Calculated properties

ZnCoO3 (P-1) / r²SCAN+U / elastic shear modulus: 64.4 GPa / tensile modulus: 174 GPa / ν: 0.35 / crystallographic density Dx: 6.05 g/cm³ / bulk modulus −V(∂P/∂V): 188 GPa / universal elastic anisotropy index: 1.7
α-OsP4 / r2SCAN / elastic shear modulus: 125 GPa / tensile modulus: 303 GPa / ν: 0.21 / crystallographic density Dx: 6.72 g/cm³ / bulk modulus −V(∂P/∂V): 177 GPa / universal elastic anisotropy index: 0.42 [experiment: density = 6.78 g/cm³ (r (CdP4 type), 298 K, X-ray density)]
Zr5TiN6 (C2/m, monoclinic) / PBEsol / elastic shear modulus: 162 GPa / tensile modulus: 405 GPa
Sc5PS4 (Immm) / r2SCAN / elastic shear modulus: 62 GPa / tensile modulus: 156 GPa
Sc4HfZr3N8 (R-3m, rhombohedral) / r2SCAN / elastic shear modulus: 176 GPa / tensile modulus: 425 GPa / ν: 0.20 / crystallographic density Dx: 6.63 g/cm³ / bulk modulus −V(∂P/∂V): 238 GPa / universal elastic anisotropy index: 0.02
Cs2RbYF6 (Fm-3m) / r2SCAN / elastic shear modulus: 11.8 GPa / tensile modulus: 31.5 GPa / ν: 0.34 / crystallographic density Dx: 4.09 g/cm³ / bulk modulus −V(∂P/∂V): 32.0 GPa / universal elastic anisotropy index: 4.4
SrCa8Sb6 (R-3, rhombohedral) / r²SCAN+rVV10 / elastic shear modulus: 16.8 GPa / tensile modulus: 43.2 GPa / ν: 0.29 / crystallographic density Dx: 3.67 g/cm³ / bulk modulus −V(∂P/∂V): 30.9 GPa / universal elastic anisotropy index: 1.8
Dy4Sb3 (I-43d, cubic) / r²SCAN+rVV10 / elastic shear modulus: 35.8 GPa / tensile modulus: 92.6 GPa / ν: 0.30 / crystallographic density Dx: 8.91 g/cm³ / bulk modulus −V(∂P/∂V): 75.5 GPa / universal elastic anisotropy index: 0.25
Ag3Mg2PtO6 (C2/m, monoclinic) / r2SCAN / elastic shear modulus: 38.7 GPa / tensile modulus: 105 GPa / ν: 0.36 / crystallographic density Dx: 7.35 g/cm³ / bulk modulus −V(∂P/∂V): 121 GPa / universal elastic anisotropy index: 4.4
Li2AcIn (Fm-3m, cubic) / r²SCAN+rVV10 / elastic shear modulus: 21 GPa / tensile modulus: 53 GPa
La2Ag3Ga4Al (P-4m2, tetragonal) / r2SCAN / elastic shear modulus: 37.3 GPa / tensile modulus: 97.3 GPa / ν: 0.30 / crystallographic density Dx: 7.20 g/cm³ / bulk modulus −V(∂P/∂V): 82.9 GPa / universal elastic anisotropy index: 0.43
Pd7Pt2 (P-31m) / r2SCAN / elastic shear modulus: 60.4 GPa / tensile modulus: 165 GPa / ν: 0.36 / crystallographic density Dx: 13.9 g/cm³ / bulk modulus −V(∂P/∂V): 201 GPa / universal elastic anisotropy index: 0.86
Co4B6O13 (I-43m) / r²SCAN+U / elastic shear modulus: 94 GPa / tensile modulus: 243 GPa
AlSb2Te2BrCl4 (C2/c, monoclinic) / r²SCAN+rVV10 / elastic shear modulus: 12.4 GPa / tensile modulus: 31.5 GPa / ν: 0.27 / crystallographic density Dx: 4.29 g/cm³ / bulk modulus −V(∂P/∂V): 22.6 GPa / universal elastic anisotropy index: 1.3
LaGa2Si2 (P-3m1) / r2SCAN / elastic shear modulus: 32.0 GPa / tensile modulus: 83.8 GPa / ν: 0.31 / crystallographic density Dx: 5.09 g/cm³ / bulk modulus −V(∂P/∂V): 72.7 GPa / universal elastic anisotropy index: 1.4
Mg2Mn(PO4)2 (P2_1/c, monoclinic) / r²SCAN+U / elastic shear modulus: 38.8 GPa / tensile modulus: 99.4 GPa / ν: 0.28 / crystallographic density Dx: 2.96 g/cm³ / bulk modulus −V(∂P/∂V): 71.6 GPa / universal elastic anisotropy index: 0.56
AgSc6S4 (Cmcm, orthorhombic) / r2SCAN / elastic shear modulus: 52 GPa / tensile modulus: 131 GPa
VMn2NiP2 (Pmc2_1, orthorhombic) / r2SCAN / elastic shear modulus: 89.7 GPa / tensile modulus: 215 GPa / ν: 0.20 / crystallographic density Dx: 6.37 g/cm³ / bulk modulus −V(∂P/∂V): 118 GPa / universal elastic anisotropy index: 0.22
LaAu2Zn3 (P6/mmm, hexagonal) / r2SCAN / elastic shear modulus: 37 GPa / tensile modulus: 99 GPa
CaMn3Ga4O12 (Im-3, cubic) / r²SCAN+U / elastic shear modulus: 89.3 GPa / tensile modulus: 234 GPa / ν: 0.31 / crystallographic density Dx: 5.62 g/cm³ / bulk modulus −V(∂P/∂V): 206 GPa / universal elastic anisotropy index: 0.03
Rb3SmP2S8 (P2_1, monoclinic) / r²SCAN+rVV10 / elastic shear modulus: 10.4 GPa / tensile modulus: 27.0 GPa / ν: 0.29 / crystallographic density Dx: 3.26 g/cm³ / bulk modulus −V(∂P/∂V): 21.7 GPa / universal elastic anisotropy index: 1.7
YMg2Au4In (R-3m, rhombohedral) / r2SCAN / elastic shear modulus: 28.7 GPa / tensile modulus: 77.0 GPa / ν: 0.34 / crystallographic density Dx: 10.8 g/cm³ / bulk modulus −V(∂P/∂V): 78.4 GPa / universal elastic anisotropy index: 1.2
La3Ni2Cu4 (C2/m, monoclinic) / r2SCAN / elastic shear modulus: 12.1 GPa / tensile modulus: 34.6 GPa / ν: 0.43 / crystallographic density Dx: 7.25 g/cm³ / bulk modulus −V(∂P/∂V): 74.8 GPa / universal elastic anisotropy index: 1.6
ScNbNi4Al2 (P4/mmm) / r2SCAN / elastic shear modulus: 62.7 GPa / tensile modulus: 167 GPa / ν: 0.33 / crystallographic density Dx: 6.60 g/cm³ / bulk modulus −V(∂P/∂V): 163 GPa / universal elastic anisotropy index: 0.41